First-principles data

Compound & Symmetry & Case & Method & Remark & Result \\
\hline
H3 K1 S1 & Pmc2$_1$ & - & r²SCAN+rVV10 & - & average Bader volume per K atom 22.2 Å^3; average Bader volume per H atom 8.1 Å^3; average Bader volume per S atom 37.1 Å^3 \\
Cu2 Hg1 In2 S1 Se4 & Cm & - & PET-OMAD-S (machine-learned potential) & - & ΔE$_f$ -0.38 eV per atom \\
CoPd3Se4 & P42/m & double counting: fixed, bands: pbesol, kelvin: 600 & PBEsol+DMFT at 600 K with a fixed double counting, paramagnetic & - & paramagnetic DMFT band gap 0.0 eV; largest screened local moment along one axis from paramagnetic DMFT 1.23 μ_B; maximum DMFT instantaneous local moment √⟨m_z²⟩ 1.57 μ_B \\
SrZrO$_3$(110) (Pm-3m)/RbBr(110) (Fm-3m), fit 3 & - & - & r²SCAN+rVV10 with HSE06 band edges & - & ΔE$_v$ (SrZrO$_3$ relative to RbBr) 0.124 eV; ΔE$_c$ (SrZrO$_3$ relative to RbBr) -0.387 eV \\
RbBiCoF6 & P3 & - & r²SCAN+U & - & NN Co–F separation 2.02 Å; NN Bi–F separation 2.20 Å; NN Rb–F separation 2.75 Å \\
ordered SnZnS$_{0.5}$Se$_{1.5}$ & R3m & - & r2SCAN & - & effective mass of electrons 0.70 m0 \\
BaCu4Ge2 & Cmmm & - & r2SCAN & - & L* value 77; a* -5; color parameter b* 3; CIELAB chroma C* 6 \\
yttrium oxytelluride & P6$_3$/mmc & - & r²SCAN shifted to the HSE06 gap + spin-orbit coupling & - & refractive index at 589 nm (E ⊥ c) 2.58; refractive index for 589 nm light polarised parallel to the c-axis 2.66 \\
Al1 Pd1 Pr1 & P-62m & - & r2SCAN & - & mean Bader effective charge Q$_B$ of Pr 1.41 e; mean Bader effective charge Q$_B$ of Pd -1.96 e; mean Bader effective charge Q$_B$ of Al 0.54 e \\
cesium manganese tribromide & P6$_3$/mmc & +1% isotropic strain within the (0001) plane & PET-OMat-S (machine-learned potential) & not the ground state & E(ε) − E(0) 0.520 meV/atom; mean biaxial stress (tension positive) 0.232 GPa \\
ordered Sn$_{0.5}$SiGe$_{1.5}$N$_4$ & Pm & - & r2SCAN & - & effective mass of electrons 0.31 m0 \\
Ag2 Ba1 S3 Sn1 Te1 & P1 & - & r²SCAN + spin-orbit coupling & The undoped crystal's own electrons and holes change the coefficient by 10 μV/K or more up to 10¹⁸ per cm³ at 900 K, and the second set's often at heavier doping and lower temperature too. Those values hang on the gap, and on giving electrons and holes the same relaxation time. r2SCAN usually makes a gap too narrow. HSE06 gives these bands a gap of 1.31 eV & intrinsic Seebeck coefficient at 600 K -36 μV/K; intrinsic Seebeck coefficient at 900 K 100 μV/K \\
La5 Sn5 Zn2 & C2/m & - & r2SCAN & - & shear elastic modulus 25.8 GPa; modulus of elasticity 66.9 GPa; Poisson ratio (ν) 0.30; mass density 6.69 g/cm^3; bulk modulus 54.2 GPa; elastic anisotropy index Aᵁ 2.4 \\
amorphous La$_2$Hf$_2$O$_7$ & - & - & r2SCAN & a learned potential made the glass & calculated E$_g$ including band tails 4.24 eV \\
Ba2 C6 Ca1 N6 O6 & R-3 & oxygen on the nitrogen site & r²SCAN with HSE06 band edges & - & zero-phonon line (ZPL) for hole capture at q = -1 4.17 eV; Franck–Condon shift for hole capture at charge -1 1.81 eV; mean energy of the phonons coupled to hole capture by a centre of charge -1 88 meV; crossing-point barrier for nonradiative multiphonon hole capture by the center in charge state -1 0.77 eV; emission maximum assuming radiative hole capture by a center of charge -1 2.36 eV; photoluminescence linewidth at room temperature for recombination of a valence-band hole with the defect in charge state -1 0.97 eV \\
Ho1 Sm2 Te6 Tl3 & C2/m & - & r²SCAN+rVV10 & 4f levels left out & calculated electronic band gap 0.71 eV \\
Mo1 S3 Ta1 Te1 & P2/m & 2D sheet, 3L & r²SCAN+rVV10 & - & energy of cleavage 0.44 J m⁻² \\
cuprous mercuric iodide & P-42m & neutral iodine vacancy, 28-atom supercell, elemental reference states & MACE-MPA-0 (machine-learned potential) & - & E$_{form}$ 1.22 eV \\
CeIrSi3 & I4mm & - & r2SCAN & - & mean imaginary part of the interband dielectric function from 800 to 2500 nm 33 \\
Cu1 K1 Pu1 S1 Se2 & P2$_1$/m & - & r²SCAN+rVV10 & - & magnitude of the spin contribution to the plutonium magnetic moment in the presence of SOC 4.09 μ_B \\
Fe1 Mg1 O4 Rh1 & P4$_1$22 & - & r²SCAN+U & - & m$_e$* in the ab plane 4.0 m0; electron effective mass along c 3.8 m0 \\
BaCaPt & P4/nmm & - & MACE-MPA-0 (machine-learned potential) & - & VRH shear modulus G 11.08 GPa; Young's modulus (Voigt–Reuss–Hill average) 29.96 GPa; c$_{11}$ 52.38 GPa; c$_{12}$ 19.80 GPa; c$_{13}$ 31.49 GPa; c$_{33}$ 34.95 GPa \\
Be4 Na10 O17 Si4 & P-43m & - & r2SCAN & - & shear elastic modulus 39.3 GPa; modulus of elasticity 101 GPa; Poisson ratio (ν) 0.28; mass density 2.83 g/cm^3; bulk modulus 75.9 GPa; elastic anisotropy index Aᵁ 0.06 \\
Cr5 Rb1 S8 & C2/m & +1% isotropic strain within the (001) plane & HSE06 & - & highest spin magnetic moment among all atomic sites 3.094 μ_B \\